First-principles data

When Hf2CoIrSb2 [Pm] is calculated with r²SCAN, the electron mass (along a) is 1.1 m_e, the electron mass (along b) is 1.9 m_e and the electron mass (normal to the ab plane) is 26 m_e.

We ran r²SCAN on rhombohedral Y3RhO6 [R-3] and found that its elastic constant (C15) is 0.6 GPa.

When trigonal LaMgPd2Zn2 [P-3m1] is calculated with r²SCAN, the electrons per atom (filled shells, La 5d) is 2.3, the band centre from the Fermi level (filled shells, La 5d) is -2.10 eV, the electrons per atom (filled shells, La 4f) is 0.2, the band centre from the Fermi level (filled shells, La 4f) is -1.70 eV, the electrons per atom (filled shells, Pd 4d) is 9.5 and the band centre from the Fermi level (filled shells, Pd 4d) is -3.26 eV.

When rhombohedral CaAgSeI [R-3m] is calculated with r2SCAN+rVV10, the energy above hull is 20 meV/atom, the cohesive energy is 3.69 eV/atom, the density is 5.07 g/cm³ and the formation energy with spin-orbit coupling is -1.295 eV/atom.

When tetragonal SrCu3Si [P4/nmm] is calculated with r²SCAN, the absorption of a small sphere in water (400 to 700 nm) is 26 μm²/μm³ and the absorption of a small sphere in water (700 to 1350 nm) is 6.6 μm²/μm³.

When Co8RuS8 [Fm-3m] is calculated with r²SCAN, the bulk over shear modulus is 1.54, the longitudinal sound speed is 6.33 km/s, the transverse sound speed is 3.73 km/s, the mean sound speed is 4.14 km/s, the Debye temperature is 512 K and the minimum lattice thermal conductivity is 1.3 W/(m K).

We ran r2SCAN+rVV10 with HSE06 band edges on the 2D heterostructure CaI2/PtTeSe and found that its electron barrier from the lower sheet into the upper is 2.05 eV.

When cubic RbKBr2 [Fm-3m] (on the lattice of RbKCl2) is calculated with SOGGA, the calculated band gap is 4.5 eV.

We ran r2SCAN+rVV10 on monoclinic metaboric acid (HBO2) [P21/c] and found that its hole mass (at 7° from [10−1]) is 10 m_e, its hole mass (along b) is 16 m_e and its hole mass (at 6° from [101]) is 18 m_e.

When orthorhombic BaPtH4 [Immm] is calculated with r²SCAN, the vibrational free energy (50 K) is 144 meV/atom, the vibrational free energy (100 K) is 141 meV/atom, the vibrational free energy (200 K) is 128 meV/atom, the vibrational free energy (298 K) is 111 meV/atom, the vibrational free energy (600 K) is 32 meV/atom and the vibrational free energy (1000 K) is -116 meV/atom.

We ran r²SCAN on NbP2S8 [P-4n2] and found that its r2SCAN gap without the coupling is 1.78 eV.

When RuGa3 [P42/mnm] is calculated with r2SCANh, the formation energy is -0.5 eV per atom.

We ran rVV10 on triclinic NiTa2Cl12 [P-1] (remark: doubtful) and found that its hole mass (harmonic mean over directions) is 3.618 m_e.

We ran HSE06 with spin-orbit coupling where it matters, over all directions on β-gallia [C2/m] and found that its mean electron effective mass is 0.28 electron masses. In the lab, it shows an electron mass of 0.28 m_e (β).

When Y2ZnMnO6 [P21/c] (at 300 K) is calculated with r2SCAN+U, the lattice thermal conductivity (a) is 4.9 W/(m K), the lattice thermal conductivity (b) is 4.7 W/(m K) and the lattice thermal conductivity (c) is 5.1 W/(m K).

When tetragonal YPtCuSi2 [I-4m2] is calculated with r²SCAN, the elastic constant (C11) is 230 GPa, the elastic constant (C12) is 72.1 GPa, the elastic constant (C13) is 116 GPa, the elastic constant (C33) is 252 GPa, the elastic constant (C44) is 82.5 GPa and the elastic constant (C66) is 52.0 GPa.